Compound & Space group & Theory & Remark & Result \\
\hline
LaLuNSeF & C2/m, no. 12 & PET-MAD-S 1.6 (machine-learned potential) & doubtful: the cell and its end members may not have kept one structure & excess enthalpy over a mechanical mixture of C2/m La$_{2}$NSeF and C2/m Lu$_{2}$NSeF 72.42 meV per atom \\
AuInTe$_{2}$ & I$\bar{4}$2m, no. 121 & r2SCAN+rVV10 and r2SCAN & signs depend on the cell's orientation & piezoelectric matrix element e$_{14}$ (stress-charge form) -0.01 C m⁻²; piezoelectric matrix element e$_{36}$ (stress-charge form) -0.02 C m⁻² \\
FeMoSbO$_{6}$ & P4$_{2}$nm, no. 102 & HSE06 & - & calculated bandgap 1.32 eV \\
LaPt$_{5}$ & P6/mmm, no. 191 & r2SCAN & - & bulk elastic modulus 195 GPa \\